When Cr3MnSe8 (R-3m) (-1.5% equibiaxial strain in (0001)) is calculated with HSE06, the net spin moment is 0.84 μB per atom.